Formula; Space group; Functional; Remark; Result
As₂S₃Sb₂; R-3m, rhombohedral; r2SCAN+D3(BJ); doubtful: it relaxed to a cell whose proportions differ from the given one's by over 8%; "unit cell volume (hexagonal axes) 504.8 Å³; number of formula units Z 3; volume per atom 24.04 Å³"
B₂S₆SiSr; P1, triclinic; vdW-DF3-opt1; -; "unit cell volume 180.6 Å³; number of atoms in the cell 10"
PtRh2Al3; Cmmm; PBE; -; "conventional cell volume 167.1 Å³; number of atoms in the cell 12; volume per atom 13.93 Å³"
FeNiGe₄ (iron nickel germanide); Cmmm, orthorhombic; HSE06; -; "conventional cell volume 201.9 Å³; number of atoms in the cell 12"